With r²SCAN, we obtain for Mg2Sn5 in I-4m2 a density of 4.78 g/cm³, an energy above competing phases of 169 meV/atom, a cohesive energy of 2.76 eV/atom and a states at Fermi level of 0.35 per eV per atom.
With r²SCAN, we obtain for cesium metaarsenite in No. 81 a density of 3.88 g/cm³ and a cohesive energy of 3.89 eV/atom.
Calculations on Fe6Na3O10 in No. 1 with r²SCAN+U yield a density of 4.55 g/cm³ and an energy above competing phases of 48 meV/atom.
Calculations on C2CoEu in No. 38 with r²SCAN yield a density of 7.48 g/cm³, an energy above competing phases of 5 meV/atom, a cohesive energy of 5.71 eV/atom and a states at Fermi level of 0.31 per eV per atom.
Calculations on Br3Cl9Cs4Sb2 in No. 160 with HSEsol yield a density of 3.81 g/cm³ and an energy above competing phases of 15 meV/atom.
Calculations on AuF8I in No. 2 with r²SCAN+D4 yield a density of 5.26 g/cm³ and an energy above competing phases of 45 meV/atom.
Calculations on Ca2F6Mg in No. 149 with r²SCAN yield a density of 2.90 g/cm³, an energy above competing phases of 88 meV/atom and a cohesive energy of 5.26 eV/atom.
Calculations on CaIn3 in No. 221 with r²SCAN yield a density of 6.21 g/cm³, an energy above competing phases of 29 meV/atom, a cohesive energy of 2.74 eV/atom and a states at Fermi level of 0.40 per eV per atom.
With r²SCAN, we obtain for Tl2SrO4 in Fd-3m a density of 7.99 g/cm³, an energy above competing phases of 54 meV/atom and a cohesive energy of 3.91 eV/atom.
Calculations on Ba2BiPd in No. 225 with r²SCAN yield a density of 6.99 g/cm³, an energy above competing phases of 247 meV/atom, a cohesive energy of 3.35 eV/atom and a states at Fermi level of 0.29 per eV per atom.
With r²SCAN+rVV10, we obtain for lead cyanamide in No. 12 a density of 6.38 g/cm³, an energy above competing phases of 67 meV/atom and a cohesive energy of 5.06 eV/atom. When PbCN2 (Pnma) is measured, the density is 6.8 g/cm³.
With r²SCAN, we obtain for calcium cyanamide in No. 166 a density of 2.30 g/cm³ and a cohesive energy of 5.84 eV/atom. When it is measured, the density is 2.29 g/cm³ (given as specific gravity).